DFT results

Formula; Space group; Case; Theory; Result
CoB; Cmcm; -; DFT-r2SCAN; "electronic DOS in a window of about ±0.2 eV centered on the Fermi energy 0.325 states/eV per atom; average Fermi velocity 3.296 10⁵ m/s; Drude ħω_p (rms average over x, y and z) 3.662 eV; (ρλ)_avg over directions 13.38 10⁻¹⁶ Ω m²"
Ni5AlSe2; I4/mmm; +0.75% biaxial strain in the (001) plane; TASK; electronic DOS in a window of about ±0.2 eV centered on the Fermi energy 0.547 states/eV per atom